First-principles data

* SnV3C2Ge2 [Pmm2]: HSE (remark: doubtful: the cell isn't fully relaxed) electronic density of states near the Fermi level (within about 0.2 eV) 0.371 states/eV per atom, spin polarisation of the electronic states near the Fermi level 24.37 %, largest atomic spin magnetic moment 1.667 μB
* WMo2Si6 [Fmmm]: GGA-PBEsol electronic density of states near the Fermi level (within about 0.2 eV) 0.079 states/eV per atom
* ZrPtSi2 [Cmcm], (001) surface, 9.8 Å film: r²SCAN electronic density of states near the Fermi level (within about 0.2 eV) 0.412 states/eV per atom
* MgCu2Al3 [P4/mmm]: HSEsol electronic density of states near the Fermi level (within about 0.2 eV) 0.250 states/eV per atom
* CuTlTe2 [I-42d], -1.5% biaxial strain in the (001) plane: LDA electronic density of states near the Fermi level (within about 0.2 eV) 0.101 states/eV per atom, strain energy 2.335 meV atom⁻¹, mean in-plane stress σ_∥ (positive = tensile) -0.848 GPa
* U2PtC2 [I4/mmm]: MVS electronic density of states near the Fermi level (within about 0.2 eV) 1.308 states/eV per atom, spin polarisation of the electronic states near the Fermi level 84.93 %, largest atomic spin magnetic moment 1.817 μB
* WZr2TiN4 [Pmm2]: GAM electronic density of states near the Fermi level (within about 0.2 eV) 0.426 states/eV per atom
* VCr5Sn2 [P-4m2]: GGA-PBEsol electronic density of states near the Fermi level (within about 0.2 eV) 0.871 states/eV per atom
* SrPdAl [P-62m], on the lattice of SrPdIn: AM05 electronic density of states near the Fermi level (within about 0.2 eV) 0.587 states/eV per atom
* MgSc3O [Cmcm]: GGA-PBEsol electronic density of states near the Fermi level (within about 0.2 eV) 0.801 states/eV per atom
* BaMg2AgGe [I4mm]: r²SCAN electronic density of states near the Fermi level (within about 0.2 eV) 0.418 states/eV per atom, unscreened plasma energy averaged over polarisation directions 3.917 eV, in-plane Drude plasma frequency 3.715 eV, intraband plasma frequency ω_p (E ∥ c) 4.291 eV, (ρλ)_avg over directions 20.03 10⁻¹⁶ Ω m², ρ_0λ within the basal plane 20.19 10⁻¹⁶ Ω m²
* NbNi5 [F-43m]: SCAN electronic density of states near the Fermi level (within about 0.2 eV) 0.711 states/eV per atom